Calculated properties

rhombohedral BaSSrTe (R3m) by r2SCAN meta-GGA → Kurtz–Perry effective second-harmonic generation coefficient d_KP 1.94 pm/V, largest second-harmonic generation d coefficient for all-parallel polarisations 2.69 pm/V, Miller coefficient 0.030 pm/V
CuInBi (F-43m) by r2SCAN meta-GGA → R at λ = 450 nm 70 %, R at λ = 550 nm 75 %, R at λ = 633 nm 74 %, R at λ = 650 nm 75 %
tetragonal NbMoRu intermetallic (P4/nmm) by r2SCAN meta-GGA → Drude plasma energy ħΩ_p 4.59 eV, r.m.s. Fermi speed 4.45 ×10⁵ m/s, ρλ 11.3 ×10⁻¹⁶ Ω m², smallest principal plasma frequency 4.21 eV, largest intraband plasma frequency 4.76 eV, resistivity scaling figure of merit ρλ for the best axis 10.2 ×10⁻¹⁶ Ω m²
rhombohedral Y3Pt2 intermetallic (R-3) by r2SCAN meta-GGA → cell volume per atom 24.3 Å³/atom
rhombohedral Mn2NiO24P6Ti3 (R3), at 600 K by r2SCAN+U → phononic part of the thermal conductivity 1.7 W m⁻¹ K⁻¹, lattice thermal conductivity κ_pure of isotopically pure material 1.7 W m⁻¹ K⁻¹, κ_L at 100 nm grain size 1.6 W m⁻¹ K⁻¹, lattice thermal diffusivity α_L 0.58 mm²/s, volumetric heat capacity at constant volume 2.91 MJ/(m³ K), heat-capacity-weighted anharmonic phonon linewidth as a percentage of frequency 6.9
tetragonal Hf2Zr3Ga intermetallic (P4/mmm) by DFT (PBEsol) → B_0 107 GPa
amorphous 29.9In2O3–35SiO2–16.1Ga2O3–19SnO2 (mol%) by r2SCAN+rVV10 (remark: a learned potential made the glass; this method failed its lab check; its conductivities tend to be low) → 600 K thermal conductivity by the Allen-Feldman (AF) method 0.746 W m⁻¹ K⁻¹
tetragonal FeH2LiO6P2 (I-42d) by r2SCAN+U → B_0 51 GPa
trirutile Bi2MgO6, Mg 2p3/2 level by HSE06 hybrid DFT → E_B referred to the valence-band maximum (VBM) 46.39 eV
FrGdSe4 (P4/nbm) by r2SCAN+rVV10 → AFM–PM transition temperature T_N 2.2 K, magnetic transition temperature (MFA) 8.5 K, Curie–Weiss θ -16 K, width of the magnon spectrum 0.59 meV, fastest spin-wave speed 0.24 km/s
cubic CeV2Al20 intermetallic (Fd-3m) by r2SCAN meta-GGA → V_zz at the Ce nucleus 0.00 ×10²¹ V/m², V_zz at the V nucleus -2.43 ×10²¹ V/m², (V_xx − V_yy)/V_zz at the V site 0.00, size of the V NMR quadrupolar coupling C_Q 3.06 MHz, highest ν_NQR(V) 0.656 MHz
TiN (100) [Fm-3m] deposited on Ba4Sb2O (001) [I4/mmm] by r2SCAN+rVV10 → d_min (film–substrate) 2.82 Å, interface dipole 0.47 eV
monoclinic C12H18ClNO2 (P2_1) by r2SCAN+rVV10 shifted to the HSE06 gap → photon energy at which the direct absorption coefficient reaches 1 μm⁻¹ 5.35 eV, calculated optical absorption onset relative to E_g 0.17 eV, photon energy at which the direct absorption coefficient reaches 10 μm⁻¹ 5.51 eV, absorption coefficient at 589 nm from direct transitions 0.00 per μm, ideal solar cell efficiency η (thickness L = 0.5 μm, direct absorption) 0.0 %
monoclinic rubidium protactinium uranium selenide (Rb3Pa2USe6) (C2/m) by r2SCAN+rVV10 → calculated E_g 0.00 eV
Ti2Co2PdAl5 (P4/mbm) by r2SCAN meta-GGA → product of resistivity and electron mean free path along the least favourable axis 23.6 ×10⁻¹⁶ Ω m²
crystalline Mo3NbN4/amorphous Al2O3 gate stack, interfacial oxygen 4.5 nm⁻² by r2SCAN with HSE06 band edges (remark: a learned potential made the glass; doubtful) → E_F − E_v at the interface 3.069 eV
cubic beryllium molybdenum oxide (BeMo2O4) (Fd-3m) by r2SCAN+U → largest site-resolved magnetic moment 1.81 μB, magnetization 0.92 T
Y2Cu3ZnAl4 (P-4m2) by r2SCAN meta-GGA → mean Bader atomic volume of yttrium 16.1 Å³, mean Bader atomic volume of copper 24.4 Å³, mean Bader atomic volume of zinc 21.2 Å³, mean Bader atomic volume of aluminum 11.7 Å³
monolayer MoSi2N4 on Ru(11-20) by r2SCAN+rVV10 → ideal work of separation (unrelaxed) 0.846 J/m^2, interface distance d 2.291 Å, contact work function 4.437 eV, VL shift on addition of the two-dimensional layer -0.875 eV
tetragonal Au2MgMnN2Ni4 (I4/mmm) by PET-OMat-S (machine-learned potential) (remark: not the ground state) → lowest zone-centre optic mode frequency (negative when imaginary) 56.12 cm⁻¹
Y4SbTe3S (Cm) by r2SCAN meta-GGA → cell volume per atom 30.6 Å³/atom
monoclinic KP2PuS7 (P2_1/c) by r2SCAN meta-GGA → elastic stiffness C44 14.2 GPa, elastic stiffness C55 12.0 GPa, elastic stiffness C66 6.6 GPa, elastic stiffness C15 -0.6 GPa, elastic stiffness C25 1.2 GPa, elastic stiffness C35 -0.4 GPa
SrAg9Zn2 (I41/amd) by r2SCAN meta-GGA → electronic DOS at the Fermi energy 0.27 per eV per atom
rhombohedral hafnium niobium oxide (HfNb3O6) (R-3), (21-34) facet, HfNb3O6-terminated, with HfNb3O6 beneath by r2SCAN meta-GGA → direction-averaged surface stress (tensile positive) 1.5 N/m
tetragonal Br2Cl2Cs2Pb (I4/mmm) by DFT-LDA → orientationally averaged effective hole mass (harmonic average) 0.381 m₀
tetragonal Cl4O2Rb2Ru (I4/mmm), on the lattice of Cs2RuO2Cl4 by r2SCAN meta-GGA → nearest-neighbor distance averaged over all atoms 2.440 Å, mean bond length between the Rb site and its 12 nearest neighbours 3.628 Å
monoclinic Au2BrIK4 (P2/m) by HSE06 hybrid DFT → calculated E_g 3.17 eV
rhombohedral C2Cs2O6Zn (R-3m) by r2SCAN+rVV10 → valence-band hole effective mass within the ab plane 1.5 m₀
YI3 (R-3) by r2SCAN+rVV10 → E(VB) − E(VB−1) 0.03 eV
FeSeBr7 (Pc) by r2SCAN+U+rVV10 → electron band mass 3.50 m₀
orthorhombic cesium mercury sulfide (Cs2Hg3S4) (Ibam), on the r2SCAN+rVV10 structure by CAM-B3LYP → calculated min. direct gap 5.64 eV [lab value: band gap = 2.81 eV (direct)]
monoclinic Pb3SSe3Zn (Cm) by SG4 → orientationally averaged effective hole mass (harmonic average) 0.296 m₀